Simulation summary

We ran r²SCAN+U on TiVO4 in P21 and found that its cell volume is 113.5 Å³ and its number of formula units Z is 2.

We ran r²SCAN on LiTaNb2N4 in Pnnm and found that its volume of the unit cell (Z = 2) is 162.2 Å³.

We ran r²SCAN on Li2BeSi in R3m and found that its unit cell volume (hexagonal axes, 12 atoms) is 166.3 Å³ and its volume per atom is 13.86 Å³.

When BaMgF4 in Cmc21 is calculated with HSE, the unit cell volume is 354.7 Å³ and the number of formula units Z is 4.